Simulation summary

When Ca$_{4}$Bi$_{2}$Te [I-42d] is calculated with HSE06, the electronic permittivity is 9.49, the refractive index is 3.08, the birefringence is 0.013, the reflectance below the gap is 0.260 and the electronic polarisability is 38.4 Å³ per formula unit.